According to DFT (PBE), NbZrCN in P4/mmm has a conventional cell volume of 46.94 Å³, a number of formula units Z of 1 and a volume per atom of 11.74 Å³.

According to DFT (PBEsol), Sn3S2Te in Immm has a unit cell volume of 313.8 Å³ and a number of formula units Z of 2.

At the DFT-LDA level, B2NP in R3m shows a volume of the conventional unit cell (hexagonal axes, 12 atoms) of 102.4 Å³ and a volume per atom of 8.537 Å³.

At the r2SCAN meta-GGA level, PbBaTe2 in R-3m shows a unit cell volume (hexagonal axes) of 473.3 Å³, a number of formula units Z of 3 and a volume per atom of 39.44 Å³.

According to r2SCAN meta-GGA, FeMn3H in P4/mmm has a unit cell volume (Z = 1) of 56.20 Å³.

According to PBE+U, GdBS3 in Pna21 has a cell volume V of 396.4 Å³ and a number of atoms in the cell of 20.

According to mBEEF, NiCr2 in Fmmm has a cell volume V (Z = 4) of 128.5 Å³.

At the r2SCAN meta-GGA level, KCu3CdC6N6 in P312 shows a unit cell volume (Z = 1) of 318.6 Å³ and a volume per atom of 18.74 Å³.